Calculated properties

Q: What does DFT (r2SCAN) give for Sn3Cu2Mg3 in No. 44?
A: The magnetic moment is 0.0 μB/atom.

Task: estimate the r2SCAN+D4 result for C6H4O2S2 in P-1.
Answer: magnetic moment 0.0 μB/atom

Q: What does DFT (r2SCAN) give for W2Nb2MgO12 in No. 146?
A: The magnetic moment is 0.0 μB/atom.

Q: What does DFT (r2SCAN) give for ThCeN2Te in No. 65?
A: The magnetic moment is 0.0 μB/atom.

Q: What does r2SCAN+rVV10 give for AuAg2PS4 in No. 5?
A: The magnetic moment is 0.0 μB/atom.

Q: What does DFT (r2SCAN) give for Sn2InRbTe6 in No. 1?
A: The magnetic moment is 0.0 μB/atom.

Q: What does r2SCAN+U+rVV10 give for MoKCl6 in No. 11?
A: The magnetic moment is 0.0 μB/atom.

Task: estimate the DFT-PBE result for CdNb2 in No. 69.
Answer: magnetic moment 0.0 μB/atom

Task: estimate the DFT (r2SCAN) result for HfCoBC in P4/nmm (remark: the magnetic order is undecided).
Answer: magnetic moment 0.0 μB/atom

Task: estimate the hybrid DFT (HSE06) result for Sr2SiB2O7 in P-421m.
Answer: magnetic moment 0.0 μB/atom

Q: What does DFT (r2SCAN) give for InAlP2 in Pna21?
A: The magnetic moment is 0.0 μB/atom.

Task: estimate the DFT (r2SCAN) result for RhF3 in No. 167.
Answer: magnetic moment 0.0 μB/atom

Task: estimate the DFT (r2SCAN) result for PbCo2Zr2 in No. 65.
Answer: magnetic moment 0.0 μB/atom

Q: What does r2SCAN+rVV10 give for ZrLu2Sb2 in No. 62?
A: The magnetic moment is 0.0 μB/atom.

Q: What does r2SCAN+rVV10 give for HgTi(AsO4)2 in C2/m?
A: The magnetic moment is 0.0 μB/atom.

Q: What does r2SCAN+rVV10 give for Ba2RbI4Cl in No. 140?
A: The magnetic moment is 0.0 μB/atom.

Q: What does r2SCAN+rVV10 give for PtGeSe in R3?
A: The magnetic moment is 0.0 μB/atom.

Q: What does PBE+U give for orthorhombic CoYO3?
A: The magnetic moment is 0.0 μB/atom.

Task: estimate the DFT (r2SCAN) result for Zn2Ni3SbO8 in R-3m.
Answer: magnetic moment 0.0 μB/atom

Q: What does rev-vdW-DF2 give for Ge2H3I3 in P1?
A: The magnetic moment is 0.0 μB/atom.

Task: estimate the DFT (r2SCAN) result for Pt3Pd4Ni2V in No. 10.
Answer: magnetic moment 0.3 μB/atom

Q: What does DFT-PBE give for Y3CaH6 in No. 166?
A: The magnetic moment is 0.0 μB/atom.

Task: estimate the optB86b-vdW result for 3R-MoSe2 in No. 160.
Answer: magnetic moment 0.0 μB/atom

Task: estimate the DFT (r2SCAN) result for MoHg2O4 in No. 13.
Answer: magnetic moment 0.0 μB/atom